Within optB86b-vdW, ordered ZnS0.75Te0.25 in #38 is found to have a calculated bandgap of 0.63 eV.

Within r2SCAN, Th2SnO2 in #139 is found to have a calculated bandgap of 0.00 eV.

Within HSE06, Ti2Bi in #139 (biaxially strained by +3% in the (100) plane) is found to have a calculated bandgap of 0.00 eV.

Within HSE06, La3Hf2O4N3 in #44 is found to have a calculated bandgap of 2.88 eV.

BaB4S7 in Pmn21 was studied in GW (G0W0@r2SCAN), where its calculated bandgap equals 4.27 eV.

Zn3As2 in #137 was studied in revPBE+D3, where its calculated bandgap equals 0.00 eV. As measured, Zn3As2 (α) has a band gap of 0.93 eV (298 K).

Within HSE06, ordered In0.5Ga0.25Al0.25S in #82 is found to have a calculated bandgap of 2.25 eV.

BaMo(PO4)2 in #147 was studied in r2SCAN+U, where its calculated bandgap equals 1.56 eV.

Within revM11, C2H6Cl5SeTa in Cmc21 is found to have a calculated bandgap of 8.60 eV.

In5AlAs3Bi3 in #156 (constrained to the In5AlAs3Sb3 lattice) was studied in vdW-DF3-opt2, where its calculated bandgap equals 0.00 eV.

Sn3P4 in P-43m was studied in ωB97X, where its calculated bandgap equals 5.58 eV.

Within HSE06, RhPd3 (100) in #139 (3.9 Å thick film) is found to have a calculated bandgap of 0.00 eV.